hybrid DFT (HSE06) gives the (001) surface of FeS6F2 (P-1) (ending in F over Fe, from the bulk band edges) a surface electron affinity (EA) of 3.96 eV.